Simulation summary

A vacant oxygen site in ferroelectric strontium bismuth tantalate (site at 0 0.21 0.48, multiplicity 4, Wyckoff letter a) was studied in r2SCAN with HSE06 band edges (remark: further charges may be stable), where its (2+/+) charge transition level above the VBM equals 3.75 eV, its (2+/+) charge transition level below the CBM equals 0.00 eV, its (+/0) charge transition level above the VBM equals 3.75 eV and its (+/0) charge transition level below the CBM equals 0.00 eV.

Within r²SCAN, a cubic rubidium auride(2 1 1) slab (space group #221) (RbAu-terminated, with RbAu beneath, from the bulk band edges) is found to have a surface IP of 3.19 eV.